First-principles data

Within r2SCAN, the (10-10) face of CdPdLa (P-62m) is found to have a surface energy of 1.0 J m⁻².
Within r2SCAN, BaP10 (Cmc21) (remark: signs depend on the cell's orientation) is found to have a d15 of -7.9 pC/N, a d24 of -12.0 pC/N, a d31 of 0.6 pC/N, a d32 of -5.3 pC/N and a d33 of -1.7 pC/N.
The 99Ru Mössbauer effect in Ga4RuY (Pmma) was studied in r2SCAN, where its chemical isomer shift of Ru relative to ruthenium metal equals -0.35 mm/s, its quadrupolar coupling constant at the Ru nucleus equals 0.10 mm/s, its EFG tensor eigenvalue Vzz for Ru equals 1.23 ×10²¹ V/m² and its η of the EFG at Ru equals 0.05.
Within r2SCAN, KCu2(SO4)2(OH)·H2O (Cm) is found to have a separation of the two highest valence bands in the VBM spin channel of 0.32 eV.